When hexagonal tantalum indium boride (Ta₂InB) (P6₃/mmc) is calculated with r²SCAN, the energy above the convex hull is 7 meV/atom, the crystal binding energy relative to isolated atoms is 6.58 eV/atom, the N(EF) is 0.23 per eV per atom, the Sommerfeld constant without mass enhancement is 2.12 mJ/(mol K²), the mass density is 12.48 g/cc and the ΔHf (incl. SOC) is -0.467 eV/atom.
We ran r²SCAN+U on rhombohedral magnesium iron niobium oxide (Mg₂FeNbO₆) (R3) and found that its CV at 50 K is 13 J/(mol K), its CV at 100 K is 59 J/(mol K), its CV at 200 K is 143 J/(mol K), its CV at 298 K is 187 J/(mol K), its CV at 600 K is 230 J/(mol K) and its CV at 1000 K is 242 J/(mol K).
When monoclinic Tl₁₂PoS₅ (C2/m) is calculated with r²SCAN+rVV10, the energy above the convex hull is 34 meV/atom, the crystal binding energy relative to isolated atoms is 2.92 eV/atom, the N(EF) is 0.04 per eV per atom, the Sommerfeld constant without mass enhancement is 2.0 mJ/(mol K²), the mass density is 8.34 g/cc and the ΔHf (incl. SOC) is -0.287 eV/atom.
When tetragonal Fe₃CoPt₁₂ intermetallic (P4/mmm) is calculated with r²SCAN, the energy above the convex hull is 0.0 meV/atom, the crystal binding energy relative to isolated atoms is 5.69 eV/atom, the N(EF) is 0.75 per eV per atom, the Sommerfeld constant without mass enhancement is 28.2 mJ/(mol K²), the mass density is 18.25 g/cc and the ΔHf (incl. SOC) is -0.239 eV/atom.
We ran r²SCAN on monoclinic Mg₄Pt₂In₅ intermetallic (P2/m) and found that its energy above the convex hull is 63 meV/atom, its crystal binding energy relative to isolated atoms is 3.16 eV/atom, its N(EF) is 0.33 per eV per atom, its Sommerfeld constant without mass enhancement is 8.7 mJ/(mol K²), its mass density is 7.63 g/cc and its ΔHf (incl. SOC) is -0.399 eV/atom.
As measured, MoCl3 (phase not stated) has a standard entropy of 118.16 J/(mol K). When MoCl3 (P-31c) is calculated with r²SCAN+U+rVV10, the vibrational contribution to the entropy at 50 K is 14.8 J/(mol K), the vibrational contribution to the entropy at 100 K is 42.4 J/(mol K), the vibrational contribution to the entropy at 200 K is 91.2 J/(mol K), the vibrational contribution to the entropy at 298 K is 126.0 J/(mol K), the vibrational contribution to the entropy at 600 K is 192.8 J/(mol K) and the vibrational contribution to the entropy at 1000 K is 242.8 J/(mol K).
When cubic Ba₃Ir₄Zn₄ intermetallic (I4̄3m) is calculated with r²SCAN, the energy above the convex hull is 36 meV/atom, the crystal binding energy relative to isolated atoms is 4.02 eV/atom, the N(EF) is 0.05 per eV per atom, the Sommerfeld constant without mass enhancement is 1.2 mJ/(mol K²), the mass density is 9.71 g/cc and the ΔHf (incl. SOC) is -0.327 eV/atom.
We ran r²SCAN, harmonic on rhombohedral bismuth aluminum nitride (BiAl₅₃N₅₄) (R3) and found that its ω_upper/ω_lower of the lowest phonon gap (r2SCAN, 1 if none) is 1.02, its zero-point vibrational energy (ZPVE) from the r2SCAN meta-GGA is 97.2 meV/atom and its entropy of lattice vibrations at 298 K at the r2SCAN level is 1123 J/(mol K).
When orthorhombic SrPdCuZn₂ intermetallic (Imm2) is calculated with r²SCAN, the energy above the convex hull is 97 meV/atom, the crystal binding energy relative to isolated atoms is 2.85 eV/atom, the N(EF) is 0.44 per eV per atom, the Sommerfeld constant without mass enhancement is 5.15 mJ/(mol K²) and the mass density is 6.69 g/cc.
We ran r²SCAN on tetragonal NiPdIn₂ intermetallic (P4/mmm) and found that its direction-averaged CLTE at 300 K is 19.44 ppm/°C, its mode-averaged Grüneisen parameter at T = 300 K is 3.177, its isobaric heat capacity Cp at T = 300 K is 103.56 J/(mol K) and its entropy at 298.15 K is 170.64 J/(mol K).
We ran PBEsol+DMFT on the (110) surface of HfNbMnCo (F-43m) (4.3 Å film) and found that its Sommerfeld parameter γ is 46.12 mJ/(mol K²).
When monoclinic HgH₂F₃ (P2₁/m) is calculated with r²SCAN+rVV10, the energy above the convex hull is 34 meV/atom, the crystal binding energy relative to isolated atoms is 2.89 eV/atom, the N(EF) is 0.03 per eV per atom, the Sommerfeld constant without mass enhancement is 0.48 mJ/(mol K²), the mass density is 6.12 g/cc and the ΔHf (incl. SOC) is -1.538 eV/atom.
When orthorhombic MnCo₂Ni₅ intermetallic (Fmm2) is calculated with r²SCAN, the energy above the convex hull is 47 meV/atom, the crystal binding energy relative to isolated atoms is 4.56 eV/atom, the N(EF) is 0.74 per eV per atom, the Sommerfeld constant without mass enhancement is 14.00 mJ/(mol K²) and the mass density is 8.84 g/cc.
When monoclinic NbW₃S₄Te₄ (Pm) is calculated with PBEsol+DMFT, the Sommerfeld parameter γ is 8.70 mJ/(mol K²).
When trigonal VSnS₂Se₂ (P3̄m1) is calculated with PBEsol+DMFT, the Sommerfeld parameter γ is 22.236 mJ/(mol K²).
When PdVS2 (Ibam) is calculated with r²SCAN+rVV10, the energy above the convex hull is 156 meV/atom, the crystal binding energy relative to isolated atoms is 4.66 eV/atom, the N(EF) is 0.016 per eV per atom, the Sommerfeld constant without mass enhancement is 0.16 mJ/(mol K²) and the mass density is 4.78 g/cc.